Simulation summary

At the DFT (r2SCAN) level, triclinic Pd$_{2}$F$_{5}$ (space group P$\bar{1}$) shows a total magnetic moment of 0.00 μB per formula unit. According to DFT (r2SCAN), hexagonal Hf$_{4}$Al$_{3}$ (space group P6/mmm) has a magnetic moment of 0.00 μB per formula unit.